DFT results

ordered Sr$_{0.5}$Ca$_{0.5}$AgAs [P$\bar{3}$m1] by AM05 -> unit-cell volume (6 atoms) 137.7 Å³
TlHg$_{2}$LiSeS$_{3}$ [Cm] by PET-MAD-S 1.6 (machine-learned potential) -> cell volume (Z = 2) 413.3 Å³
Zn$_{2}$Cd$_{3}$Hg$_{2}$Mg [Amm2] by r²SCAN -> unit cell volume 321.3 Å³, number of formula units Z 2, volume per atom 20.08 Å³
Sr$_{2}$SiGeO$_{6}$ [P2$_{1}$] by GGA-PBEsol -> cell volume V 288.6 Å³, number of formula units Z 2
half-Heusler PtTiGe by MACE-MPA-0 (machine-learned potential) -> unit-cell volume 215.5 Å³, number of formula units Z 4
anti-Ruddlesden-Popper Ca$_{4}$Sb$_{2}$O [I4/mmm] by LC-ωPBE -> volume of the unit cell (Z = 2) 354.5 Å³
CaSi$_{2}$CN$_{2}$ [Cmc2$_{1}$] by r²SCAN -> volume of the conventional unit cell (24 atoms) 274.6 Å³, volume per atom 11.44 Å³
Pb$_{7}$S$_{3}$Se$_{4}$ [C2/m] by PET-OMAD-S (machine-learned potential) -> cell volume V 762.9 Å³, number of atoms in the cell 28
TaZr$_{4}$N$_{4}$ [I4/m] by BEEF-vdW -> conventional cell volume (Z = 2) 235.8 Å³
Y$_{2}$SbSe [R$\bar{3}$m] by r²SCAN -> conventional cell volume (hexagonal axes) 322.6 Å³, number of atoms in the cell 12, volume per atom 26.88 Å³
Ni$_{2}$CoFe$_{3}$ [P4/mmm] by r²SCAN -> unit-cell volume 67.26 Å³, number of formula units Z 1
K4GaI5 [I4] by r²SCAN -> unit cell volume (20 atoms) 864.2 Å³
CsVCl6 [F-43m] by PET-OMat-S (machine-learned potential) -> conventional cell volume 1144 Å³, number of atoms in the cell 32
In$_{2}$Cd$_{4}$ZnS$_{8}$ [I$\bar{4}$m2] by PET-OMAD-S (machine-learned potential) -> cell volume V (Z = 2) 721.4 Å³
Cu$_{2}$YMg [Fm$\bar{3}$m] by GGA-PBEsol -> unit-cell volume (Z = 4) 282.5 Å³, volume per atom 17.66 Å³
CoAl$_{2}$ [P$\bar{3}$m1] by SevenNet-l3i5 (machine-learned potential) -> cell volume V 39.16 Å³, number of atoms in the cell 3
Ni$_{8}$WV [Pmmm] by r²SCAN -> volume of the conventional unit cell 112.2 Å³, number of formula units Z 1
AlB2-type ScB$_{2}$ by GGA-PBE -> unit cell volume 30.11 Å³, number of formula units Z 1, volume per atom 10.04 Å³
AlFe$_{5}$V$_{4}$ [P4/mmm] by r²SCAN (remark: doubtful) -> unit cell volume 119.9 Å³, number of formula units Z 1, volume per atom 11.99 Å³
ordered Ge$_{6.5}$Si$_{0.5}$C [Cm] by r2SCAN+D3(BJ)-ATM -> unit cell volume (32 atoms) 619.7 Å³
CaMg2VO4 [Cmmm] by GGA-PBEsol (remark: not the ground state) -> unit-cell volume 167.6 Å³, number of atoms in the cell 16
CoBiO$_{4}$ [Imma] by r2SCAN+U -> cell volume V 317.8 Å³, number of formula units Z 4
MgCaO$_{2}$ [R$\bar{3}$m] by r²SCAN -> volume of the conventional unit cell (hexagonal axes) 137.8 Å³, number of atoms in the cell 12
graphite (C) [P63/mmc] by GFN1-xTB (tight binding) -> unit cell volume (4 atoms) 34.18 Å³, volume per atom 8.545 Å³